Simulation summary

r²SCAN gives Cu6Pd6La in Immm a bandwidth of hyperbolic dispersion of 0.00 eV, a C* (CIE L*C*h) of 3, a color coordinate L* of 79, a red–green coordinate a* of 2, a CIE b* of 2 and a plasma energy (minimum over polarisation directions) of 3.64 eV.